{"compound": "CaAu9Bi2", "space_group": "P63/mmc", "method": "r²SCAN", "unit cell volume [Å³]": 507.1, "number of formula units Z": 2, "volume per atom [Å³]": 21.13}
{"compound": "KNaO", "space_group": "I4_122, tetragonal", "method": "r²SCAN", "cell volume (Z = 8) [Å³]": 441.1}
{"compound": "ZnAsTe", "space_group": "Pmn21", "method": "GGA-PBEsol", "unit-cell volume [Å³]": 136.9, "number of formula units Z": 2}
{"compound": "Li3GdAg4", "space_group": "Im-3m, cubic", "method": "PET-OMat-S (machine-learned potential)", "cell volume V (Z = 2) [Å³]": 313.5}
{"compound": "SrMgAsCl", "space_group": "R3m, rhombohedral", "method": "GGA-PBEsol", "cell volume (hexagonal axes, 12 atoms) [Å³]": 322.4}
{"compound": "ScMgGa", "space_group": "P-62m, hexagonal", "method": "r²SCAN", "volume of the conventional unit cell [Å³]": 178.9, "number of atoms in the cell": 9}
{"compound": "La3Ni3P7", "space_group": "Amm2, orthorhombic", "method": "GGA-PBE", "volume of the unit cell (Z = 2) [Å³]": 449.0}
{"compound": "Ag3Cr2F12", "space_group": "P-3, trigonal", "method": "r2SCAN+U", "unit-cell volume [Å³]": 351.0, "number of atoms in the cell": 17}
{"compound": "wurtzite CdSe", "method": "GGA-PBEsol", "unit cell volume (Z = 2) [Å³]": 113.3}
{"compound": "Pd", "space_group": "Fm-3m, cubic", "method": "LDA", "volume of the unit cell [Å³]": 56.63, "number of atoms in the cell": 4}
{"compound": "Tl3Te4", "space_group": "I-43d, cubic", "method": "r2SCAN+rVV10", "unit-cell volume [Å³]": 886.2, "number of formula units Z": 4}
{"compound": "Sc4TiO4Se4", "space_group": "C2/m, monoclinic", "method": "r²SCAN", "volume of the unit cell (26 atoms) [Å³]": 429.8}
{"compound": "GaAlB3N5", "space_group": "R3m, rhombohedral", "method": "PET-OMat-S (machine-learned potential)", "conventional cell volume (hexagonal axes) [Å³]": 239.3, "number of atoms in the cell": 30}
{"compound": "TaRuPd2", "space_group": "I4/mmm, tetragonal", "method": "r²SCAN", "volume of the unit cell (Z = 2) [Å³]": 119.9}
{"compound": "alpha-Sn", "space_group": "Fd-3m, cubic", "method": "LDA", "unit cell volume [Å³]": 274.0, "number of atoms in the cell": 8, "volume per atom [Å³]": 34.25}
{"compound": "Al3InAs4", "space_group": "P-43m, cubic", "method": "GFN1-xTB (tight binding)", "cell volume [Å³]": 181.0, "number of formula units Z": 1}
{"compound": "Pd2CuAl3", "space_group": "P-3m1", "method": "r²SCAN", "conventional cell volume (6 atoms) [Å³]": 82.80, "volume per atom [Å³]": 13.80}
{"compound": "InGaN2", "space_group": "R3m, rhombohedral", "method": "HSE06", "volume of the conventional unit cell (hexagonal axes) [Å³]": 321.4, "number of formula units Z": 6, "volume per atom [Å³]": 13.39}
{"compound": "BaHfN2", "space_group": "P4/nmm, tetragonal", "method": "mBEEF", "unit-cell volume [Å³]": 141.8, "number of atoms in the cell": 8}
{"compound": "BaNi2Cu2Au2ZnSn2", "space_group": "R-3m, rhombohedral", "method": "r²SCAN", "unit cell volume (hexagonal axes) [Å³]": 570.3, "number of atoms in the cell": 30}
{"compound": "murdochite-type Ni6MnO8", "space_group": "Fm-3m, cubic", "method": "PBE+U", "volume of the unit cell [Å³]": 593.4, "number of atoms in the cell": 60}
{"compound": "AgAuGeO2", "space_group": "C2/c, monoclinic", "method": "GGA-PBEsol", "volume of the unit cell (20 atoms) [Å³]": 308.4}
{"compound": "TaRu7", "space_group": "P-6m2", "method": "r²SCAN", "unit cell volume [Å³]": 112.1, "number of atoms in the cell": 8}
{"compound": "Pb8S3Se5", "space_group": "Pm, monoclinic", "method": "r²SCAN", "volume of the conventional unit cell [Å³]": 456.3, "number of formula units Z": 1}
{"compound": "BaGe2", "space_group": "P-3m1, trigonal", "method": "PET-OMAD-S (machine-learned potential)", "unit cell volume [Å³]": 80.81, "number of formula units Z": 1, "volume per atom [Å³]": 26.94}
{"compound": "C13H8Br3NO", "space_group": "P-1, triclinic", "method": "r2SCAN+rVV10", "volume of the conventional unit cell [Å³]": 630.2, "number of atoms in the cell": 52}
{"compound": "CaCdGe", "space_group": "P4/nmm, tetragonal", "method": "GGA-PBEsol", "conventional cell volume [Å³]": 138.2, "number of atoms in the cell": 6}
{"compound": "CuAgBr2", "space_group": "P-4m2", "method": "GGA-PBEsol", "cell volume (4 atoms) [Å³]": 100.2, "volume per atom [Å³]": 25.06}
{"compound": "CsI3", "space_group": "R-3m, rhombohedral", "method": "vdW-DF3-opt1", "unit cell volume (hexagonal axes) [Å³]": 529.5, "number of formula units Z": 3, "volume per atom [Å³]": 44.12}
{"compound": "TiHfMoC3", "space_group": "Imm2", "method": "AM05", "unit cell volume (Z = 2) [Å³]": 127.5}
{"compound": "SnSTe", "space_group": "P3m1, trigonal", "method": "r2SCAN+D3(BJ)", "unit-cell volume [Å³]": 327.7, "number of atoms in the cell": 12}
{"compound": "gillespite-type SrCrSi4O10", "method": "GGA-PBEsol", "unit cell volume [Å³]": 866.8, "number of atoms in the cell": 64}